DFT results

Task: estimate the DFT (r2SCAN) result for K$_3$NiO$_2$ (space group P4$_1$2$_1$2).
Answer: electrons per atom (filled shells, K 3p) 5.9, band centre from the valence band top (filled shells, K 3p) -14.99 eV, electrons per atom (filled shells, Ni 3d) 8.5, band centre from the valence band top (filled shells, Ni 3d) -1.90 eV, electrons per atom (filled shells, O 2p) 5.2 and band centre from the valence band top (filled shells, O 2p) -3.47 eV

Task: estimate the DFT (r2SCAN) result for CaPd$_5$Ga$_7$ (space group Imm2).
Answer: electrons per atom (filled shells, Pd 4d) 9.3, band centre from the Fermi level (filled shells, Pd 4d) -3.53 eV, electrons per atom (filled shells, Ga 4s) 1.1, band centre from the Fermi level (filled shells, Ga 4s) -6.48 eV, electrons per atom (filled shells, Ga 4p) 2.1 and band centre from the Fermi level (filled shells, Ga 4p) -3.60 eV

Task: estimate the DFT (r2SCAN) result for Cu$_3$Zn$_{13}$ (space group Amm2).
Answer: electrons per atom (filled shells, Cu 3d) 9.8, band centre from the Fermi level (filled shells, Cu 3d) -3.43 eV, electrons per atom (filled shells, Zn 3d) 10 and band centre from the Fermi level (filled shells, Zn 3d) -8.01 eV

Task: estimate the r2SCAN+rVV10 result for WTe$_2$I (space group Pmmn).
Answer: electrons per atom (filled shells, I 5p) 5.1 and band centre from the Fermi level (filled shells, I 5p) -2.44 eV

Task: estimate the DFT (r2SCAN) result for Li$_2$Mg$_6$Au (space group P$\bar{3}$m1).
Answer: electrons per atom (filled shells, Au 5d) 9.8 and band centre from the Fermi level (filled shells, Au 5d) -4.96 eV

Q: What does DFT (r2SCAN) give for chalcopyrite magnesium silicon diphosphide (space group I$\bar{4}$2d)?
A: The electrons per atom (filled shells, Si 3p) is 2.4, the electrons per atom (filled shells, P 3p) is 4.2 and the band centre from the valence band top (filled shells, P 3p) is -2.32 eV.

Q: What does DFT (r2SCAN) give for LaMn$_4$Ge$_6$ (space group Cm)?
A: The electrons per atom (filled shells, La 5d) is 2.2, the band centre from the Fermi level (filled shells, La 5d) is -2.89 eV, the electrons per atom (filled shells, La 4f) is 0.2, the band centre from the Fermi level (filled shells, La 4f) is -1.54 eV, the electrons per atom (filled shells, Mn 3d) is 5.7 and the band centre from the Fermi level (filled shells, Mn 3d) is -2.71 eV.

Q: What does DFT (r2SCAN) give for ScRu$_6$Ge$_6$ (space group P6/mmm)?
A: The electrons per atom (filled shells, Sc 3d) is 1.8, the band centre from the Fermi level (filled shells, Sc 3d) is -2.52 eV, the electrons per atom (filled shells, Ru 4d) is 7.4, the band centre from the Fermi level (filled shells, Ru 4d) is -2.66 eV, the electrons per atom (filled shells, Ge 4s) is 1.4 and the band centre from the Fermi level (filled shells, Ge 4s) is -9.30 eV.

Task: estimate the DFT (r2SCAN) result for BaMg(SeO$_4$)$_2$ (space group R$\bar{3}$).
Answer: electrons per atom (filled shells, Ba 5p) 6.0, band centre from the valence band top (filled shells, Ba 5p) -10.10 eV, electrons per atom (filled shells, Se 4p) 1.4, band centre from the valence band top (filled shells, Se 4p) -5.07 eV, electrons per atom (filled shells, O 2p) 5.0 and band centre from the valence band top (filled shells, O 2p) -1.94 eV

Q: What does DFT (r2SCAN) give for La4C7 (space group P21/c)?
A: The electrons per atom (filled shells, La 5d) is 1.7, the band centre from the valence band top (filled shells, La 5d) is -2.61 eV, the electrons per atom (filled shells, La 4f) is 0.2, the band centre from the valence band top (filled shells, La 4f) is -1.50 eV, the electrons per atom (filled shells, C 2p) is 3.2 and the band centre from the valence band top (filled shells, C 2p) is -3.79 eV.

Q: What does r2SCAN+rVV10 give for Na$_3$Tl$_3$AgCl$_8$ (space group C2/m)?
A: The electrons per atom (filled shells, Tl 6s) is 1.9, the band centre from the valence band top (filled shells, Tl 6s) is -3.19 eV, the electrons per atom (filled shells, Tl 6p) is 0.8, the electrons per atom (filled shells, Ag 4d) is 9.5, the band centre from the valence band top (filled shells, Ag 4d) is -3.12 eV and the electrons per atom (filled shells, Cl 3p) is 5.6.

Q: What does DFT (r2SCAN) give for LaSnGe$_2$ (space group P4/mmm)?
A: The electrons per atom (filled shells, Sn 5p) is 2.3, the band centre from the Fermi level (filled shells, Sn 5p) is -2.97 eV, the electrons per atom (filled shells, Ge 4s) is 1.5, the band centre from the Fermi level (filled shells, Ge 4s) is -7.97 eV, the electrons per atom (filled shells, Ge 4p) is 2.4 and the band centre from the Fermi level (filled shells, Ge 4p) is -2.56 eV.

Task: estimate the r2SCAN+U result for CaBiCr$_2$O$_8$ (space group F222).
Answer: electrons per atom (filled shells, Bi 6s) 1.8, band centre from the Fermi level (filled shells, Bi 6s) -9.53 eV, electrons per atom (filled shells, Bi 6p) 1.1, band centre from the Fermi level (filled shells, Bi 6p) -6.06 eV, electrons per atom (filled shells, Cr 3d) 3.9 and band centre from the Fermi level (filled shells, Cr 3d) -5.58 eV

Q: What does DFT (r2SCAN) give for CdBO$_2$(OH) (space group P2$_1$/c)?
A: The electrons per atom (filled shells, O 2p) is 5.1 and the band centre from the valence band top (filled shells, O 2p) is -3.11 eV.

Task: estimate the r2SCAN+U result for PbFeO(BO$_3$) (space group Pnma).
Answer: electrons per atom (filled shells, Pb 6s) 1.8, band centre from the valence band top (filled shells, Pb 6s) -5.54 eV, electrons per atom (filled shells, Pb 6p) 1.0, band centre from the valence band top (filled shells, Pb 6p) -2.83 eV, electrons per atom (filled shells, Fe 3d) 5.6 and band centre from the valence band top (filled shells, Fe 3d) -5.69 eV

Task: estimate the DFT (r2SCAN) result for Y$_3$Fe$_8$Co (space group R$\bar{3}$m).
Answer: electrons per atom (filled shells, Y 4d) 2.3, band centre from the Fermi level (filled shells, Y 4d) -2.04 eV, electrons per atom (filled shells, Fe 3d) 6.7, band centre from the Fermi level (filled shells, Fe 3d) -2.40 eV, electrons per atom (filled shells, Co 3d) 7.8 and band centre from the Fermi level (filled shells, Co 3d) -2.10 eV